r2SCAN run on Ba2Rh4As3P (space group P4mm) finished: unit cell volume = 209.9 Å³, number of atoms in the cell = 10
SCAN+rVV10 run on CsNaLaRuO₆ (space group F-43m) finished: cell volume V = 616.4 Å³, number of atoms in the cell = 40
r2SCAN run on Pd₇Hg (space group Fm-3m) finished: cell volume V (32 atoms) = 499.7 Å³
MACE-MPA-0 (machine-learned potential) run on WPtAu (space group I4mm) finished: volume of the conventional unit cell = 97.38 Å³, number of formula units Z = 2
PBEsol run on Li₂TeS₃ (space group P2₁/c) finished: unit cell volume (24 atoms) = 464.9 Å³, volume per atom = 19.37 Å³
PET-MAD-S 1.6 (machine-learned potential) run on Ba₂LiCuAs₂ (space group Amm2) finished: unit cell volume (24 atoms) = 725.0 Å³
r2SCAN run on Mg₂In₃Ga₄ (space group P-1) finished: unit cell volume (9 atoms) = 194.1 Å³
SevenNet-0 (machine-learned potential) run on Sr2BiNbO6 (space group Pmm2) finished: cell volume (Z = 1) = 176.0 Å³
r2SCAN run on B3 AlP finished: volume of the conventional unit cell = 164.5 Å³, number of formula units Z = 4
optB88-vdW run on SeO₂ (space group P4₂/mbc) finished: unit-cell volume (Z = 8) = 358.6 Å³
r2SCAN run on SrCaZr₂O₆ (space group Pmc2₁) finished: unit cell volume (20 atoms) = 268.0 Å³
r2SCAN run on Cu₂HgPbS₄ (space group I-42m) finished: unit cell volume (16 atoms) = 355.2 Å³, volume per atom = 22.20 Å³